Simulation summary

r2SCAN run on perovskite europium titanate (space group Pm-3m, #221) finished: unit-cell volume = 59.30 Å³, number of formula units Z = 1, volume per atom = 11.86 Å³
SevenNet-l3i5 (machine-learned potential) run on Ge2Pd3PtV2 (space group Pm, #6) finished: unit-cell volume (Z = 1) = 120.1 Å³
r2SCAN+rVV10 run on OSb3Sr3Ta (space group Pnma, #62) finished: unit-cell volume = 1031 Å³, number of formula units Z = 4
r2SCAN+U run on Cl4CsMn (space group P4/mmm, #123) finished: unit-cell volume = 182.0 Å³, number of formula units Z = 1, volume per atom = 30.33 Å³
MACE-MPA-0+D3(BJ) (machine-learned potential) run on Sc2Te3 (space group R-3m) finished: unit-cell volume (hexagonal axes, Z = 3) = 423.0 Å³
r2SCAN run on Sr4Zn3Si5 (space group P-6m2) finished: unit-cell volume (Z = 1) = 283.7 Å³
r2SCAN+rVV10 run on CdMg2Se2Te (space group Imm2, #44) finished: unit-cell volume = 346.4 Å³, number of atoms in the cell = 12
LDA run on PdCoTe2Se2 (space group P2/m) finished: unit-cell volume (6 atoms) = 123.6 Å³
r2SCAN run on ScIn2AlN4 (space group I-4) finished: unit-cell volume (16 atoms) = 221.2 Å³
PBE run on zinc silicon nitride (ZnSiN2) (space group R3m, #160) finished: unit-cell volume (hexagonal axes, 12 atoms) = 129.8 Å³, volume per atom = 10.81 Å³
r2SCAN+rVV10 run on Br2I4Rb2Tc (space group I4/mmm, #139) finished: unit-cell volume = 664.0 Å³, number of atoms in the cell = 18
rVV10 run on SbSe2 (space group C2/m) finished: unit-cell volume (Z = 8) = 685.8 Å³
PBEsol run on Bi2MgN8Sb2Zn3 (space group P1, #1) finished: unit-cell volume = 233.5 Å³, number of formula units Z = 1, volume per atom = 14.59 Å³
r2SCAN run on ZrPt2Si3 (space group Pmc21) finished: unit-cell volume = 195.6 Å³, number of atoms in the cell = 12
r2SCAN+D3(BJ) run on bismuth diselenide (BiSe2) (space group C2/m, #12) finished: unit-cell volume (Z = 8) = 668.0 Å³
r2SCAN run on Pt3CuIn2 (space group P6/mmm) finished: unit-cell volume (6 atoms) = 116.6 Å³, volume per atom = 19.44 Å³
r2SCAN run on Co3Ge8Ni (space group C2, #5) finished: unit-cell volume (Z = 2) = 341.4 Å³
PBE run on zinc-blende SnC (space group F-43m) finished: unit-cell volume (Z = 4) = 132.2 Å³
PET-OMat-S (machine-learned potential) run on Fe2SeTe (space group P-3m1, #164) finished: unit-cell volume = 141.3 Å³, number of formula units Z = 2, volume per atom = 17.66 Å³
PBEsol run on scheelite-type HfSiO4 (space group I41/a) finished: unit-cell volume (Z = 4) = 230.2 Å³
r2SCAN+rVV10 run on Ba2GaLiSe4 (space group P21/m, #11) finished: unit-cell volume = 447.2 Å³, number of formula units Z = 2
PBEsol run on Sn4SiGe3 (space group Cm) finished: unit-cell volume (16 atoms) = 450.3 Å³
r2SCAN run on C3Gd2Mo2 (space group C2/m, #12) finished: unit-cell volume = 211.7 Å³, number of atoms in the cell = 14, volume per atom = 15.12 Å³
HSE06 run on AsIn2P (space group P3m1, #156) finished: unit-cell volume = 324.7 Å³, number of formula units Z = 3
r2SCAN+rVV10 run on AlGeSe3 (space group P-31m, #162) finished: unit-cell volume (Z = 2) = 234.7 Å³
PBE run on Li2O7P2Pt (space group Imma, #74) finished: unit-cell volume = 630.7 Å³, number of atoms in the cell = 48, volume per atom = 13.14 Å³
PET-MAD-S 1.6 (machine-learned potential) run on AlAsIn2Sb2 (space group Pm, #6) finished: unit-cell volume (12 atoms) = 369.4 Å³
PBEsol run on AgAuAl (space group Cmcm) finished: unit-cell volume (Z = 4) = 192.1 Å³
r2SCAN+rVV10 run on K6MoP4 (space group P63mc, #186) finished: unit-cell volume = 681.6 Å³, number of atoms in the cell = 22, volume per atom = 30.98 Å³
PBE run on IrRuSi4 (space group R-3m, #166) finished: unit-cell volume (hexagonal axes, Z = 3) = 279.2 Å³, volume per atom = 15.51 Å³
PBEsol run on MoPt2-type Pt2W finished: unit-cell volume = 89.79 Å³, number of atoms in the cell = 6
HSE12s run on Co2Si2Ta (space group I4/mmm, #139) finished: unit-cell volume = 121.9 Å³, number of atoms in the cell = 10